Gd2NClI2 in P-4m2 | SevenNet-l3i5 (machine-learned potential) | volume of the conventional unit cell: 161.2 Å³ | number of atoms in the cell: 6 | volume per atom: 26.87 Å³
cubic Ta$_3$TiMn$_8$Al$_4$ in Pm-3m | PBEsol | volume of the conventional unit cell (Z = 1): 206.8 Å³
orthorhombic Hf$_2$TiSiO$_8$ in Cmm2 | PBE | volume of the conventional unit cell: 264.7 Å³ | number of atoms in the cell: 24 | volume per atom: 11.03 Å³
monoclinic carbon diselenide in C2/c | rVV10 | volume of the conventional unit cell: 340.3 Å³ | number of formula units Z: 4